Computed values

CsTmZnTe3 (Cmcm), thulium on the zinc site | r2SCAN+rVV10 with HSE06 band edges (remark: further charges may be stable) | unpaired electrons outside 4f shells (charge +1): 0.00 | unpaired electrons outside 4f shells (charge 0): 1